* ZnPd$_3$Se$_4$ [#218], (321) face: DFT-r2SCAN surface energy 0.8 J/m2
* YCu$_2$In [#194]: DFT-r2SCAN bulk modulus 92 GPa
* CaFeO2 [P4/mmm]: PBEsol+DMFT largest lasting moment of a d shell in the paramagnet 3.756 μB, largest instantaneous moment of a d shell 3.805 μB
* full-Heusler Fe$_2$TiSn: DFT-r2SCAN colour CIELAB (L*) 73, colour CIELAB (a*) 3, colour CIELAB (b*) -5, colour CIELAB (C*) 6
* KHClI [#6], external pressure of 4 GPa: DFT (LDA) computed band gap 3.4 eV
* L12 LaPb$_3$ [#221]: DFT-r2SCAN reflectance (450 nm) 66 %, reflectance (550 nm) 71 %, reflectance (633 nm) 72 %, reflectance (650 nm) 72 %
* AgNiF$_3$ [#167]: DFT-HSE06 computed band gap 4.0 eV
* Hg$_4$SSe$_3$ [#160]: DFT-PBEsol lowest optical phonon at the zone centre (negative if imaginary) 18.62 cm⁻¹
* Sr$_2$CuAu$_3$Sb$_4$ [#115]: r²SCAN+rVV10 states at Fermi level with spin-orbit coupling 0.29 per eV per atom
* Ca$_2$MgRh$_2$Sn$_3$ [#8]: DFT-r2SCAN states at the Fermi level per eV per atom of its element (Ca 3d) 0.29, states at the Fermi level per eV per atom of its element (Rh 4d) 0.43, states at the Fermi level per eV per atom of its element (Sn 5s) 0.046, states at the Fermi level per eV per atom of its element (Sn 5p) 0.40
* KH3F4 [R-3c], electrons: HSE06 with spin–orbit coupling Seebeck coefficient at 900 K (doping 1e+18 per cm³) -567 μV/K, Seebeck coefficient at 900 K (doping 1e+19 per cm³) -370 μV/K, Seebeck coefficient at 900 K (doping 1e+20 per cm³) -183 μV/K
* Fm-3m NaBr(100) on P21/c Ag2SiS3(001): r²SCAN+rVV10 work of separation 0.271 J/m², shortest distance across 2.84 Å, interface dipole -0.411 eV